cubic titanium(IV) sulfide, -1.5% (110) biaxial strain / DFT (LDA) / total energy per atom referenced to zero strain 3.390 meV atom⁻¹ / average in-plane normal stress (+ tensile, − compressive) -1.944 GPa
Ga4TeSeS2 in Cm, +1% (100) biaxial strain / DFT (LDA) / total energy per atom referenced to zero strain 1.552 meV atom⁻¹ / average in-plane normal stress (+ tensile, − compressive) 1.099 GPa
orthorhombic tungsten monoboride, -1.2% (001) biaxial strain / PET-OMAD-S (machine-learned potential) / total energy per atom referenced to zero strain 4.435 meV atom⁻¹ / average in-plane normal stress (+ tensile, − compressive) -6.065 GPa
LiAgAl2Sn2Se8 in Imm2, uniaxial [001] strain of +1.5%, laterally clamped / DFT-PBEsol / total energy per atom referenced to zero strain 1.123 meV atom⁻¹ / tension-positive uniaxial stress 1.079 GPa
MnGaSi in I4/mmm, -2% biaxial strain in the (001) plane / SevenNet-0 (machine-learned potential) (remark: doubtful: it relaxed to a cell whose proportions differ from the given one's by over 8%) / total energy per atom referenced to zero strain 5.886 meV atom⁻¹ / average in-plane normal stress (+ tensile, − compressive) -3.686 GPa
Fe3Al2Si in P-3m1, biaxially strained by +2% in the (0001) plane, cell otherwise fixed / SevenNet-l3i5 (machine-learned potential) / total energy per atom referenced to zero strain 14.83 meV atom⁻¹ / average in-plane normal stress (+ tensile, − compressive) 10.03 GPa
CS14 in R-3m, +3% biaxial strain in the (0001) plane, other dimensions held / PET-OMAD-S+D3(BJ) (machine-learned potential) / total energy per atom referenced to zero strain 3.630 meV atom⁻¹ / average in-plane normal stress (+ tensile, − compressive) 0.763 GPa
GaIn3AlN5 in R3m, uniaxial [11-20] strain of -2.25%, laterally clamped / PET-OMAD-S (machine-learned potential) / total energy per atom referenced to zero strain 5.402 meV atom⁻¹ / tension-positive uniaxial stress -5.722 GPa